First-principles data

With r2SCAN, we obtain for Ge4Ni3Pt (Pm, #6) a total DOS at the Fermi energy calculated with SOC of 0.32 per eV per atom.